Simulation summary

SrLa2Se4 in Fd-3m by PET-OMAD-S (machine-learned potential) -> unit-cell volume 1970 Å³, number of atoms in the cell 56
LuAgO2 in #194 by r²SCAN -> unit-cell volume (8 atoms) 124.8 Å³
diamond cubic Si by GGA-PBE -> unit-cell volume 163.6 Å³, number of atoms in the cell 8
Ta3ZnN in Cmcm by SevenNet-l3i5 (machine-learned potential) -> unit-cell volume (20 atoms) 292.0 Å³
VCoSi in F-43m by GGA-PBE -> unit-cell volume (Z = 4) 158.7 Å³
CoFe3O6 in #146 by r²SCAN+U -> unit-cell volume (hexagonal axes) 293.1 Å³, number of atoms in the cell 30, volume per atom 9.770 Å³
ZnPSe3 in #148 by HSE06+D3 -> unit-cell volume (hexagonal axes) 695.8 Å³, number of atoms in the cell 30
Ti5Rh4Pd in #47 by r²SCAN -> unit-cell volume (20 atoms) 298.4 Å³
ZnTe in #181 by r²SCAN+rVV10 -> unit-cell volume 152.9 Å³, number of formula units Z 3
LaCu3Si2 in #12 by r²SCAN -> unit-cell volume 392.4 Å³, number of atoms in the cell 24, volume per atom 16.35 Å³
NiAl2 in #225 by HSE06 -> unit-cell volume (Z = 4) 179.0 Å³
Mg2Al4ZrSiN8 in #6 by r²SCAN -> unit-cell volume (Z = 4) 705.9 Å³